Within r2SCANh, Ag2CuTaTe4 (P-42m) is found to have a unit cell volume (8 atoms) of 248.5 Å³.

rhombohedral Ni5Cu3 (R-3m, No. 166) was studied in r2SCAN, where its cell volume (hexagonal axes, Z = 3) equals 259.0 Å³ and its volume per atom equals 10.79 Å³.

Within r2SCAN+D3(BJ), monoclinic SrCaSb4O8 (Cm, No. 8) is found to have a unit cell volume of 479.7 Å³ and a number of formula units Z of 2.

Within OFR2, tetragonal Ni3Bi (I4/mmm, No. 139) is found to have a conventional cell volume of 107.3 Å³, a number of atoms in the cell of 8 and a volume per atom of 13.41 Å³.

tetragonal MgCu5Sn (P4/mmm, No. 123) was studied in rVV10, where its cell volume V (Z = 1) equals 108.9 Å³.

Within r2SCAN, rhombohedral Li2Zn3Ga (R-3m, No. 166) is found to have a volume of the unit cell (hexagonal axes) of 282.1 Å³ and a number of formula units Z of 3.

Within r2SCAN, tetragonal Al7NSb6 (I-4m2, No. 119) is found to have a conventional cell volume (Z = 2) of 717.2 Å³.

Within rev-vdW-DF2, NiAs-type TiAs (P63/mmc) is found to have a volume of the conventional unit cell of 71.10 Å³ and a number of atoms in the cell of 4.

monoclinic Ga2AlAs3 (Cm, No. 8) was studied in PBEsol, where its volume of the conventional unit cell (24 atoms) equals 547.1 Å³.

monoclinic NdHoFeSi2 (C2/m, No. 12) was studied in PBE, where its conventional cell volume equals 392.8 Å³ and its number of atoms in the cell equals 20.

anatase HfO2 (I41/amd) was studied in PBE, where its cell volume equals 169.7 Å³ and its number of atoms in the cell equals 12.

Within r2SCAN, orthorhombic CdZn2O3 (Cmc2_1, No. 36) is found to have a conventional cell volume of 315.1 Å³ and a number of formula units Z of 4.

Within r2SCAN, orthorhombic Cu2GaAlTe4 (Fmm2, No. 42) is found to have a unit cell volume (32 atoms) of 875.2 Å³ and a volume per atom of 27.35 Å³.

Within r2SCAN, hexagonal Nb4GaC2P (P-6m2, No. 187) is found to have a unit cell volume (8 atoms) of 112.7 Å³.

orthorhombic Li3Cu (Pmm2, No. 25) was studied in PET-OMAD-S (machine-learned potential), where its conventional cell volume (4 atoms) equals 58.38 Å³ and its volume per atom equals 14.59 Å³.

orthorhombic YCuSnTe2Se (Cmcm, No. 63) was studied in r2SCAN+rVV10, where its unit cell volume (Z = 4) equals 626.2 Å³.

Within r2SCAN+SOC, orthorhombic W5Ag (Cmmm, No. 65) is found to have a cell volume (Z = 2) of 194.2 Å³ and a volume per atom of 16.18 Å³.

Within r2SCAN, orthorhombic YBi2TaO7 (Imma, No. 74) is found to have a unit cell volume (44 atoms) of 630.5 Å³.

hexagonal AlBNP (P-6m2, No. 187) was studied in PBE+D3(BJ), where its volume of the unit cell equals 59.85 Å³ and its number of formula units Z equals 1.

Within r2SCAN+SOC, MgLaCu2 (R-3m) is found to have a unit cell volume (hexagonal axes, 12 atoms) of 250.7 Å³.

Within r2SCAN+U, monoclinic Mg5Co2O7 (C2/m, No. 12) is found to have a cell volume (Z = 2) of 263.8 Å³.

Within LDA, NaLiY2Se4 (Cm) is found to have a unit cell volume of 364.0 Å³ and a number of atoms in the cell of 16.

Within HSE06, monoclinic CuBO2 (C2/m, No. 12) is found to have a unit cell volume (Z = 4) of 183.4 Å³ and a volume per atom of 11.46 Å³.

Within r2SCAN, monoclinic AgRhS2 (C2/m, No. 12) is found to have a conventional cell volume of 446.9 Å³ and a number of formula units Z of 6.